Formula & Symmetry & Functional & Remark & Result \\
\hline
amorphous 71.6In2O3·11.9Al2O3·16.5MgO & - & r²SCAN+rVV10 & a learned potential made the glass & density 6.18 g/cm³ \\
MgAu2SiS3Se & Cm & r²SCAN & - & density 5.768 g/cm³; mean distance to the nearest neighbour 2.251 Å; lattice constant a 7.938 Å; lattice constant b 7.903 Å; lattice constant c 6.913 Å; β of the conventional cell 124.4 ° \\